formula	symmetry	case	method	remark	result
Cs2OsF6	P-3m1	-	r²SCAN	-	E_hull 0.0 meV per atom; energy of cohesion 4.18 eV/atom; volumetric mass density 5.60 g/cm³; formation energy E_f calculated with spin–orbit coupling (SOC) -2.551 eV/atom
corderoite (Hg₃S₂Cl₂)	-	-	r2SCAN+rVV10	-	mean net atomic charge of Hg from Bader analysis 0.69 e; mean net atomic charge of S from Bader analysis -0.40 e; mean net atomic charge of Cl from Bader analysis -0.64 e
MgRhZn	Amm2	-	HSE	-	lowest optical phonon frequency at Γ (imaginary shown as negative) 75.42 cm⁻¹
ZnTe	Cmcm	holes	r2SCAN+SOC	The undoped crystal's own electrons and holes change the coefficient by 10 μV/K or more up to 10²¹ per cm³ at 300 K, up to 10²¹ at 600 K and up to 10²¹ at 900 K, and the second set's often at heavier doping and lower temperature too. Those values hang on the overlap, and on giving electrons and holes the same relaxation time. r2SCAN can close a real gap	Seebeck coefficient at 600 K and a carrier concentration of 1e+18 cm⁻³ 16 uV/K; Seebeck coefficient at 600 K and a carrier concentration of 1e+19 cm⁻³ 16 uV/K; Seebeck coefficient at 600 K and a carrier concentration of 1e+20 cm⁻³ 16 uV/K; Seebeck coefficient at 600 K and a carrier concentration of 1e+21 cm⁻³ 14 uV/K
PdIBr	P2₁/c	-	r2SCAN+rVV10	-	shortest Pd–Br bond length 2.50 Å; shortest Pd–I bond length 2.60 Å
BaNdGaO₄	P2₁2₁2₁	oxygen-site fluorine (F_O), Wyck. 4a, frac. coords. 0.24 0.45 0.3, most defect-favoring growth limit	r2SCAN with HSE06 band edges	further charges may be stable	energy of formation for net charge +1 with the electron chemical potential at the VBM -2.56 eV; energy of formation for net charge 0 with the electron chemical potential at the VBM 2.09 eV; energy of formation for net charge -1 with the electron chemical potential at the VBM 5.83 eV
Rb2Na3InO4	Pnnm	-	r²SCAN	-	electron effective mass m_n* (density of states) 0.37 mₑ; conduction-band effective DOS at 300 K 5.7e+18 cm^-3; energy of the next conduction band above the lowest one 1.59 eV; hole eff. mass 6.0 mₑ; valence band DOS mass 13 mₑ; 300 K effective density of valence-band states N_V 1.1e+21 cm^-3
RaBiO3	C2/m	-	r2SCAN shifted to the HSE06 gap	-	theoretical absorption onset energy minus bandgap 1.25 eV; optical absorption edge at 10 μm⁻¹ (direct transitions only) 1.71 eV; α at 589 nm (direct transitions only) 47 per μm; ideal solar conversion efficiency of a 0.5 micron thick PV cell without phonon-assisted absorption 3.7 %
Fr₂Zr(PO₄)₂	P-3m1	-	r²SCAN	-	theoretical minimum direct band gap 4.78 eV; theoretical band gap including spin-orbit coupling 4.74 eV; theoretical lowest direct energy gap with spin–orbit effects 4.74 eV
In₃GaSeS₃	Pm	(001) in-plane biaxial strain of -1%	HSE	-	lowest optical phonon frequency at Γ (imaginary shown as negative) 44.26 cm⁻¹
Y4Ru3Pt	P4/mmm	-	r²SCAN	-	yttrium 4d occupation number per atom 2.0; DOS-weighted average of E − E_F over occupied Y 4d states -2.02 eV; ruthenium 4d occupation number per atom 7.5; DOS-weighted average of E − E_F over occupied Ru 4d states -1.44 eV; platinum 5d occupation number per atom 8.9; DOS-weighted average of E − E_F over occupied Pt 5d states -3.49 eV
Ti2TaAuC	P4/mmm	-	r²SCAN	-	wavelength of the dip in reflectivity 700 nm; reflectance R(λ_dip) 46 %
InGaN₂(010) [Pmc2₁] [wurtzite (10-10)] on a SiO₂(110) [I-42d] substrate	-	-	r2SCAN+rVV10	-	shortest nearest-neighbour distance across the interface 1.73 Å
AgTcF₅	C2/c	-	r²SCAN	-	mean-field estimate of the ordering temperature 116 K; Curie–Weiss temperature -114 K; energy span of the magnon dispersion 20 meV; fastest spin-wave speed 12 km/s
Cu₂Ge	P4/nmm	-	r²SCAN	-	B_0 122 GPa
Ba4Fe3MoO12	P4/mmm	-	r2SCAN+U	-	average Bader volume per Ba atom 20.5 Å³; average Bader volume per Fe atom 7.6 Å³; average Bader volume per Mo atom 8.2 Å³; average Bader volume per O atom 12.2 Å³
Zn₂₄S₂₃	Pm	-	DFT-LDA	-	theoretical minimum direct band gap 2.08 eV
pyrite-type ZnSe2	Pa-3	(210) surface, ending in half a plane of Zn over Se, from the bulk band edges	r²SCAN	-	surface electron affinity χ 4.20 eV
MnCoB₃ (010)	Cmcm	slab: large	RPBE	-	RPBE-calculated chlorine adsorption energy ΔE_Cl* -0.28 eV
Sc₂Co₁₂P₇	P-6	-	r2SCAN+SOC	-	MAE per unit volume 0.20 MJ/m³; E_MAE 0.098 meV per magnetic atom; magnetic anisotropy field H_K 1.7 T; magnetic hardness parameter 1.66; theoretical maximum energy product 18 kJ/m³; spin magnetisation 0.30 T
HfTa₅Mo₆	Immm	-	the RPA on the bulk modulus (on r2SCAN's orbitals)	-	RPA bulk modulus 222 GPa
SrRhSn	P4/nmm	-	GGA-PBEsol	without LO-TO splitting	maximum zone-center phonon frequency (no LO-TO splitting) 195 cm⁻¹
VFePt₃	C2/c	-	r²SCAN	-	density of states at the Fermi energy 0.73 per eV per atom
Ba₃TiNb₂O₉	P-3m1	-	r2SCAN+U	without LO-TO splitting	maximum zone-center phonon frequency (no LO-TO splitting) 636 cm⁻¹
Co₃Ni₄Pt₄	Immm	-	r²SCAN	-	DOS at E_F with SOC 0.91 per eV per atom; cohesive energy per atom with spin-orbit coupling (SOC) 4.89 eV/atom
BiTe₂Br₄	P-1	2D form, thickness of 2 layers	r2SCAN+rVV10	-	cleavage energy 0.30 J m⁻²
Sr₂Pt₄Zn₃In	P-4m2	neutral antisite indium on the strontium sublattice (In_Sr), 30-atom supercell	GGA-PBEsol	-	average DOS within approximately ±0.4 eV of the Fermi level 0.348 states/eV per atom
Rb₂Pa₂PuSe₆	C2/m	-	r2SCAN+rVV10	-	local magnetic moment on Pa 1.12 μ_B; local magnetic moment on Pu 5.14 μ_B
hexagonal La₂O₃	P-3m1	nitrogen-nitrogen pair (N_O–N_O)	r²SCAN	a level of N_O–N_O may be missing	lowest energy found relative to the nearest-neighbour configuration for defects 3.94 Å apart in charge state -2 -0.02 eV; lowest energy found relative to the nearest-neighbour configuration for defects 4.89 Å apart in charge state -2 -0.06 eV
SrCu₂Sn₂	C2/m	-	r²SCAN	-	cell volume per atom 22.4 Å³/atom
AgBiCr4O14	I4	-	r²SCAN	-	main component V_zz of the EFG tensor at Cr 2.92 ×10²¹ V/m²; Cr quadrupolar asymmetry parameter η_Q 0.28; magnitude of the Cr quadrupole coupling constant 10.6 MHz; highest zero-field quadrupole resonance frequency of the Cr nuclei 5.37 MHz
Ho on top of InP(001)	-	-	r²SCAN	-	areal energy density of the interface -3.95 J m⁻²